Simulation summary

## Ni2HfO4 [P2_1/c]
r2SCAN+U results
cell volume per atom: 10.8 Å³ per atom

## TaSe2 contact to SnO monolayer
r2SCAN+rVV10 results
rigid work of separation: 0.247 J m-2
interlayer distance: 3.53 Å
work function Φ of the contact: 5.61 eV
vacuum level shift on adding the 2D layer: -0.415 eV

## Te2O3F2 [P-1]
r2SCAN+D3(BJ) results
calculated direct gap E_g,dir: 4.004 eV

## CaPd2Cu3 [P6/mmm]
r2SCAN results
formation enthalpy: -0.35 eV per atom